Q: What does r²SCAN+U give for NiMnTeO6 (space group P42nm, tetragonal)?
A: The unit cell volume (18 atoms) is 185.0 Å³.

Q: What does r²SCAN+U give for Pr6Ni4O13 (space group Amm2, orthorhombic)?
A: The volume of the unit cell (Z = 2) is 608.6 Å³.

Q: What does r²SCAN+D3(BJ) give for NbWS4 (space group Cm, monoclinic)?
A: The unit cell volume (Z = 2) is 221.9 Å³.

Q: What does r²SCAN+D3(BJ)-ATM give for MoSSe (space group P63mc)?
A: The cell volume (Z = 2) is 116.2 Å³.